Simulation summary

## CuAl2(110) [I4/mcm]/YN(100) [Fm-3m]
r2SCAN+rVV10 results
shortest nearest-neighbor distance across the interface: 1.91 Å
interfacial dipole energy: 1.97 eV

## Ir(111) [Fm-3m]/Bi2MgO6(101) [P4_2/mnm]
r2SCAN+rVV10 results
shortest nearest-neighbor distance across the interface: 1.92 Å
interfacial dipole energy: -0.58 eV

## Ta2C(10-10) [P-3m1]/Ca3BiN(100) [Pm-3m]
r2SCAN+rVV10 results
shortest nearest-neighbor distance across the interface: 2.04 Å

## YSi2(001) [I4_1/amd]/Gd3BiO3(100) [C2/m]
r2SCAN+rVV10 results
shortest nearest-neighbor distance across the interface: 2.21 Å
interfacial dipole energy: 1.66 eV

## Pt(111) [Fm-3m]/Sr3P4(010) [Fdd2]
r2SCAN+rVV10 results
shortest nearest-neighbor distance across the interface: 2.20 Å
interfacial dipole energy: 2.88 eV

## MgAl2O4(100) [Fd-3m]/BaCu2O2(001) [I4_1/amd], fit 2
r2SCAN+rVV10 results
shortest nearest-neighbor distance across the interface: 1.78 Å

## Zr3GeO8(101) [I-42m]/HgCdTe2(100) [P-4m2] [zincblende (110)]
r2SCAN+rVV10 results
shortest nearest-neighbor distance across the interface: 2.23 Å

## TbHg(110) [Pm-3m]/BeP2(110) [C2/c]
r2SCAN+rVV10 results
shortest nearest-neighbor distance across the interface: 2.66 Å
interfacial dipole energy: -1.39 eV